Simulation summary

| Formula | Space group | Theory | Remark | Result |
|---|---|---|---|---|
| HfV₁₀Zr | C2/m | DFT (PBEsol) | - | unit cell volume 345.1 Å³; number of formula units Z 2 |
| MgAu2Al | I4/mmm | EAM (force field) | doubtful: it relaxed to a cell whose proportions differ from the given one's by over 8% | unit cell volume 145.2 Å³; number of atoms in the cell 8 |
| GaMgRu | Pmmm | r2SCAN meta-GGA | - | conventional cell volume 54.16 Å³; number of formula units Z 1 |
| LiNbIrGa | F-43m | HSE06 hybrid DFT | - | volume of the conventional unit cell (Z = 4) 227.8 Å³ |
| AlGa₃P₄ | P-43m | GFN1-xTB (tight binding) | - | unit cell volume 177.8 Å³; number of formula units Z 1 |
| Al₂O₆PbZr | Imm2 | DFT (PBEsol) | - | unit-cell volume 210.4 Å³; number of atoms in the cell 20; volume per atom 10.52 Å³ |
| AcAlLi₂SSe₃ | Cm | DFT (PBEsol) | - | cell volume V (Z = 2) 359.2 Å³; volume per atom 22.45 Å³ |
| Ag₂GeP₆Si₂Sn | P1 | PET-OMAD-S (machine-learned potential) | - | unit-cell volume 247.9 Å³; number of atoms in the cell 12 |